DFT results

VASP (PBE, initial state) gives the F-Si(O)-Si-CH₃ surface dimer at ε = +1% a right-atom Si 2p core level shift of -0.15 eV. VASP (PBE, initial state) gives the HCC–Si–S–Si–Cl surface dimer under −1% strain a right-atom Si 2p core level shift of 0.73 eV. VASP (PBE, initial state) gives H2N–Si(NH)–Si–H dimers a right-atom Si 2p core level shift of -0.03 eV.